Calculated properties

Calculations on Ir (111) on a Na₂O (111) substrate with r2SCAN+rVV10 with HSE06 band edges yield an electron barrier height of 2.59 eV.
Calculations on Y₂Ni₄AgGe₃ (P4̄m2) with r2SCAN yield a resistivity × MFP, worst axis of 16.4 ×10⁻¹⁶ Ω m².
Calculations on CaIn(BO3)2 (R-3) with r2SCAN yield a magnetic moment per atom of 0.10 μ_B/atom.
Calculations on Rb₅GaBr₆ (C2/m) with r2SCAN+rVV10 yield an energy above the convex hull of 59 meV atom⁻¹, a cohesive energy of the solid of 3.06 eV per atom and a volumetric mass density of 3.53 g cm⁻³.